{"formula": "antiferroelectric lead zirconate", "case": "Na at an interstitial site", "xc": "r²SCAN", "remark": "may include the filling of a band, with the framework broken", "E_bind (single Na interstitial) [eV]": -1.74}